| Formula | Symmetry | Case | measured | Theory | Remark | Heat of formation [eV per atom] |
|---|---|---|---|---|---|---|
| Fe5Co3 | Im-3m | - | - | r2SCAN | - | -0.18 |
| Cs8Sm8TiGe7Se32 | P1 | - | - | HSEsol | - | -1.38 |
| CaMnAl4SiO3(PO4)3(OH)5 | C2/m | - | - | r2SCAN+U | - | -2.64 |
| Sc3AsSe2 | C2/c | - | - | r2SCAN | - | -1.78 |
| Li2S2O6·2H2O | Pnma | - | - | r2SCAN+rVV10 | - | -1.52 |
| Y4RuPt3 | P4/mmm | - | - | r2SCAN | - | -1.06 |
| LiBe2InTe4 | I-4 | - | - | r2SCAN+rVV10 | - | -0.58 |
| FeNiMnAl | I4/mmm | disordered solid solution | - | r2SCAN | - | -0.29 |
| LiReO3 | P2/c | - | - | r2SCAN | - | -1.89 |
| CaCl2-type CaBr2 | Pnnm | - | formation enthalpy = -682.8 kJ/mol, or -2.359 eV/atom | HSE06 | - | -2.22 |
| YScPdAg | Amm2 | - | - | rMS-RPBEl | doubtful: it includes the strain energy of another functional's geometry | -0.59 |
| MnGe7SeTe7 | Cm | - | - | r2SCAN | - | -0.10 |